AgMgPO4·H2O (#7) | HSE06 | calculated band gap 3.78 eV
La3 Lu5 Pd4 (#123) | r2SCAN | calculated band gap 0.00 eV
YxPr1−xVO3 (x = 0.75) (#62), randomly substituted solid solution | HSE06 (remark: 4f levels left out) | calculated band gap 2.38 eV
Al2 As3 In3 Sb2 (#160) | vdW-DF-cx | calculated band gap 0.00 eV